Calculated properties

Formula; Space group; Method; Result
MgCu2-type Al2Lu; -; SCAN; "cell volume V (Z = 8) 453.2 Å³; volume per atom 18.88 Å³"
VHfSe4; P2/m; PBE+D3(BJ); "cell volume V 128.6 Å³; number of formula units Z 1"
VNiO3; R3c; r2SCAN; "cell volume V (hexagonal axes) 288.9 Å³; number of formula units Z 6; volume per atom 9.630 Å³"
AlPtW6; Pm-3; PBEsol; cell volume V (8 atoms) 122.8 Å³
Tutton's salt Tl2Co(SO4)2·6H2O; -; r2SCAN+U; cell volume V (Z = 2) 675.8 Å³
GeNb2SiSb2; P-4m2; mBEEF; cell volume V (6 atoms) 108.9 Å³
VIn2O5; Cmcm; MACE-MPA-0 (machine-learned potential); cell volume V (Z = 4) 435.1 Å³
AcLi2BS4; I-42m; r2SCAN; "cell volume V (16 atoms) 303.7 Å³; volume per atom 18.98 Å³"